{"formula": "orthorhombic Sr2CrN3", "sg": "Cmcm, no. 63", "xc": "r²SCAN + SOC", "local orbital moment on Cr for spin quantisation along the c axis [μB]": -0.010, "orbital magnetic moment of chromium with spins along the a axis [μB]": -0.004}
{"formula": "tetragonal V2CrGa", "sg": "P4/mmm, no. 123", "xc": "r²SCAN + SOC", "local orbital moment on V for spin quantisation along the c axis [μB]": -0.023, "orbital magnetic moment of vanadium with spins along the a axis [μB]": -0.026}
{"formula": "tetragonal Ti3RuPd2", "sg": "P4/mmm, no. 123", "xc": "r²SCAN + SOC", "local orbital moment on Pd for spin quantisation along the c axis [μB]": 0.002, "orbital magnetic moment of palladium with spins along the a axis [μB]": -0.003}
{"formula": "rhombohedral Hf3VZn8", "sg": "R3m, no. 160", "xc": "r²SCAN + SOC", "orbital magnetic moment of vanadium with spins along the a axis [μB]": -0.071}
{"formula": "tetragonal CrCo2Pd9", "sg": "P4/mmm, no. 123", "xc": "r²SCAN + SOC", "local orbital moment on Co for spin quantisation along the c axis [μB]": 0.088}
{"formula": "tetragonal Hf4CoGe", "sg": "P4/mcc, no. 124", "xc": "r²SCAN + SOC", "orbital magnetic moment of cobalt with spins along the a axis [μB]": 0.013}
{"formula": "tetragonal V2Pt9Zn", "sg": "P4/mmm, no. 123", "xc": "r²SCAN + SOC", "local orbital moment on V for spin quantisation along the c axis [μB]": 0.051, "orbital magnetic moment of vanadium with spins along the a axis [μB]": 0.042}
{"formula": "FeCo2InC", "sg": "P4/mmm", "xc": "r²SCAN + SOC", "orbital magnetic moment of cobalt with spins along the a axis [μB]": 0.039}
{"formula": "CrPt2Zn", "sg": "I4/mmm", "xc": "r²SCAN + SOC", "local orbital moment on Zn for spin quantisation along the c axis [μB]": -0.003, "orbital magnetic moment of zinc with spins along the a axis [μB]": -0.003}
{"formula": "hexagonal Nb2CoZn3", "sg": "P6_3/mmc, no. 194", "xc": "r²SCAN + SOC", "local orbital moment on Co for spin quantisation along the c axis [μB]": 0.081, "orbital magnetic moment of niobium with spins along the a axis [μB]": -0.002, "orbital magnetic moment of cobalt with spins along the a axis [μB]": 0.075}
{"formula": "orthorhombic Fe2Pt", "sg": "Immm, no. 71", "xc": "r²SCAN + SOC", "orbital magnetic moment of platinum with spins along the a axis [μB]": 0.100}
{"formula": "orthorhombic Fe3Co", "sg": "Cmmm, no. 65", "xc": "r²SCAN + SOC", "local orbital moment on Co for spin quantisation along the c axis [μB]": 0.070, "orbital magnetic moment of cobalt with spins along the a axis [μB]": 0.069}